Compound, Space group, Functional, Result
laurionite-type Pb(OH)I, -, r2SCAN meta-GGA, DOS effective mass m_d* of the conduction band 1.3 m0; effective conduction band density of states (300 K) 3.7e+19 cm⁻³; splitting between the lowest and second-lowest conduction bands 0.00 eV; effective mass of holes 1.3 m0; valence-band density-of-states effective mass 2.7 m0; effective valence band density of states (300 K) 1.1e+20 cm⁻³
RbIrIO6, "P312, no. 149", r2SCAN meta-GGA, DOS effective mass m_d* of the conduction band 7.8 m0; effective conduction band density of states (300 K) 5.5e+20 cm⁻³; energy of the next same-spin conduction band above the lowest conduction band 1.51 eV; separation between the spin-up and spin-down conduction band minima 1.36 eV; effective mass of holes 3.6 m0; valence-band density-of-states effective mass 2.6 m0
MgAl2O4, "R3m, no. 160", r2SCAN meta-GGA, DOS effective mass m_d* of the conduction band 0.40 m0; effective conduction band density of states (300 K) 6.2e+18 cm⁻³; splitting between the lowest and second-lowest conduction bands 2.39 eV; effective mass of holes 6.9 m0; valence-band density-of-states effective mass 9.3 m0; effective valence band density of states (300 K) 7.1e+20 cm⁻³
Cu2ZrTeSe2, "C2/m, no. 12", r2SCAN meta-GGA, DOS effective mass m_d* of the conduction band 0.97 m0; effective conduction band density of states (300 K) 2.4e+19 cm⁻³; splitting between the lowest and second-lowest conduction bands 0.44 eV; effective mass of holes 0.29 m0; valence-band density-of-states effective mass 0.55 m0; effective valence band density of states (300 K) 1e+19 cm⁻³
KLa5V2O13, "C2/m, no. 12", r2SCAN meta-GGA, DOS effective mass m_d* of the conduction band 7.0 m0; effective conduction band density of states (300 K) 4.7e+20 cm⁻³; splitting between the lowest and second-lowest conduction bands 0.00 eV; effective mass of holes 3.6 m0; valence-band density-of-states effective mass 5.1 m0; effective valence band density of states (300 K) 2.9e+20 cm⁻³
SrAlH5, "Pbcm, no. 57", r2SCAN meta-GGA, DOS effective mass m_d* of the conduction band 0.84 m0; effective conduction band density of states (300 K) 1.9e+19 cm⁻³; splitting between the lowest and second-lowest conduction bands 0.52 eV; effective mass of holes 0.65 m0; valence-band density-of-states effective mass 0.68 m0; effective valence band density of states (300 K) 1.4e+19 cm⁻³
Li2CaUCl8, "P-1, no. 2", r2SCAN+U, DOS effective mass m_d* of the conduction band 15 m0; effective conduction band density of states (300 K) 1.4e+21 cm⁻³; energy of the next same-spin conduction band above the lowest conduction band 0.34 eV; separation between the spin-up and spin-down conduction band minima 0.97 eV; effective mass of holes 49 m0; valence-band density-of-states effective mass 11 m0
C14H14CdCl2N2O, "P-1, no. 2", r2SCAN+rVV10, DOS effective mass m_d* of the conduction band 8.2 m0; effective conduction band density of states (300 K) 5.9e+20 cm⁻³; splitting between the lowest and second-lowest conduction bands 0.11 eV; effective mass of holes 3.3 m0; valence-band density-of-states effective mass 4.4 m0; effective valence band density of states (300 K) 2.3e+20 cm⁻³
Na2CaBiH, "P4/mmm, no. 123", r2SCAN meta-GGA, DOS effective mass m_d* of the conduction band 0.80 m0; effective conduction band density of states (300 K) 1.8e+19 cm⁻³; splitting between the lowest and second-lowest conduction bands 0.00 eV; effective mass of holes 0.41 m0; valence-band density-of-states effective mass 0.54 m0; effective valence band density of states (300 K) 9.8e+18 cm⁻³
KPdHfF7, "Pnna, no. 52", r2SCAN meta-GGA, DOS effective mass m_d* of the conduction band 14 m0; effective conduction band density of states (300 K) 1.3e+21 cm⁻³; energy of the next same-spin conduction band above the lowest conduction band 0.00 eV; effective mass of holes 15 m0; valence-band density-of-states effective mass 13 m0; effective valence band density of states (300 K) 1.1e+21 cm⁻³
EuReN3, "C2/c, no. 15", r2SCAN meta-GGA, DOS effective mass m_d* of the conduction band 2.7 m0; effective conduction band density of states (300 K) 1.1e+20 cm⁻³; energy of the next same-spin conduction band above the lowest conduction band 0.01 eV; effective mass of holes 19 m0; valence-band density-of-states effective mass 15 m0; effective valence band density of states (300 K) 1.4e+21 cm⁻³
Rb3Dy2ErS6, "C2/m, no. 12", r2SCAN+rVV10, DOS effective mass m_d* of the conduction band 1.3 m0; effective conduction band density of states (300 K) 3.8e+19 cm⁻³; splitting between the lowest and second-lowest conduction bands 0.51 eV; effective mass of holes 0.90 m0; valence-band density-of-states effective mass 1.7 m0; effective valence band density of states (300 K) 5.8e+19 cm⁻³
Ba3(BO3)As, P63/mmc, r2SCAN meta-GGA, DOS effective mass m_d* of the conduction band 1.9 m0; effective conduction band density of states (300 K) 6.6e+19 cm⁻³; splitting between the lowest and second-lowest conduction bands 0.00 eV; effective mass of holes 0.77 m0; valence-band density-of-states effective mass 3.8 m0; effective valence band density of states (300 K) 1.8e+20 cm⁻³